DFT results

- Hg5Se4Te (I-4m2): PET-OMat-S (machine-learned potential) cell volume 640.3 Å³, number of atoms in the cell 20
- TaWSe₂Te₂ (P3m1): rev-vdW-DF2 cell volume (Z = 1) 142.7 Å³, volume per atom 23.78 Å³